Mg₂ZnMoN₄ (I4̄2m, #121), at 300 K by DFT-r2SCAN => median free path (heat carriers) 150 nm, median speed (heat carriers) 3.8 km/s, median lifetime (heat carriers) 36 ps
K₂Y₄Cu₄Se₉ (C2/m, #12), at 300 K by DFT-r2SCAN => median free path (heat carriers) 23 nm, median speed (heat carriers) 2.0 km/s, median lifetime (heat carriers) 11 ps
2H-molybdenum ditelluride, at 600 K by r2SCAN+rVV10 => median free path (heat carriers) 47 nm, median speed (heat carriers) 2.2 km/s, median lifetime (heat carriers) 17 ps
Y(CN2)F (P21/m), at 300 K by DFT-r2SCAN => median free path (heat carriers) 24 nm, median speed (heat carriers) 3.3 km/s, median lifetime (heat carriers) 6.6 ps
Mg₂HfO₄ (Fd3̄m, #227), at 300 K by DFT-r2SCAN => median free path (heat carriers) 150 nm, median speed (heat carriers) 3.7 km/s, median lifetime (heat carriers) 33 ps
CrCl3 (C2/m), at 300 K by r2SCAN+U+rVV10 => median free path (heat carriers) 32 nm, median speed (heat carriers) 2.7 km/s, median lifetime (heat carriers) 10 ps
ZrNiGe half-Heusler, at 600 K by DFT-r2SCAN => median free path (heat carriers) 21 nm, median speed (heat carriers) 3.1 km/s, median lifetime (heat carriers) 6.2 ps
Sc₂OSe₂ (C2/m, #12), at 600 K by DFT-r2SCAN => median free path (heat carriers) 16 nm, median speed (heat carriers) 2.6 km/s, median lifetime (heat carriers) 5.3 ps